SrCa(CO<sub>3</sub>)<sub>2</sub> [Pmc2<sub>1</sub>], strontium vacancy defect by r2SCAN with HSE06 band edges (remark: further charges may be stable) → zero-phonon energy for electron capture at a centre of charge -1 4.32 eV, reorganization energy for electron capture by the q = -1 defect 1.66 eV, average phonon energy for electron capture in charge state -1 83 meV, classical barrier for nonradiative electron capture in the -1 charge state 1.07 eV, E<sub>em</sub> (radiative e⁻ capture, initial charge -1) 2.66 eV, 300 K emission peak width (FWHM) for capture of a CBM electron by the -1 charge state 0.91 eV
Ag2AuSnTe4 [I-42m] by r2SCAN+rVV10 → CIELAB lightness L* 54, a* value 5, CIE 1976 b* coordinate -10, CIELAB chroma C* 11
NdSBr [P4/nmm] by SevenNet-0 (machine-learned potential) → formation enthalpy -1.87 eV atom⁻¹
Zn2InPN4 [Pmn21] by r2SCAN → valence band edge slope dE_v/dT at 300 K with fixed lattice parameters 0.19 meV/K, VBM ZPR (fixed lattice) 134 meV, VBM renormalization at 300 K without thermal expansion 167 meV